tetragonal Sc₂NiPtC in #123 by r2SCAN => L* (CIELAB colour) 77, CIE a* -8, CIE 1976 b* coordinate 9, C*ab 12